Simulation summary

Formula, Space group, Theory, Result
Ti3NbN4, I4/mmm, hybrid DFT (HSE06), conventional cell volume (Z = 2) 154.2 Å³; volume per atom 9.637 Å³
ThOHI, R-3m, r²SCAN+D3(BJ), volume of the conventional unit cell (hexagonal axes) 476.3 Å³; number of formula units Z 6
orthorhombic Mg₄La₃Ag₄, "Immm, #71", PET-OMat-S (machine-learned potential), cell volume (22 atoms) 557.1 Å³
Hf3Zr3PtCu, R3, PET-OMat-S (machine-learned potential), "volume of the conventional unit cell (hexagonal axes, Z = 3) 479.1 Å³"
SrPdAg3, P21/m, DFT (r2SCAN), cell volume V 211.7 Å³; number of atoms in the cell 10
tetragonal Pt₁₂AlSi₃, "P4/mmm, #123", DFT (LDA), cell volume V 229.0 Å³; number of atoms in the cell 16; volume per atom 14.31 Å³
rhombohedral ordered Hg₀.₂₅Zn₀.₇₅Se₀.₅Te₀.₅, "R3m, #160", DFT (r2SCAN), "unit cell volume (hexagonal axes, 24 atoms) 653.3 Å³"
rhombohedral RaSrSTe, "R3m, #160", r²SCAN+rVV10, "unit cell volume (hexagonal axes, 12 atoms) 434.6 Å³; volume per atom 36.22 Å³"